Compound & Space group & Functional & Result \\
\hline
Tl2PtBrCl5 & I4mm & r²SCAN+rVV10 & energy above the hull (EAH) 3 meV/atom; atomization energy per atom 3.08 eV atom⁻¹; ρ 6.11 g/cm3; ΔEf with SOC -0.942 eV atom⁻¹ \\
pyrochlore Mn₂Tl₂O₇ & - & r²SCAN+U & valence-band effective DOS at 300 K 2.4e+20 per cm³; E(VB) − E(VB−1) in the spin channel of the valence-band maximum 0.00 eV; depth of the opposite-spin valence-band top below the VBM 0.18 eV \\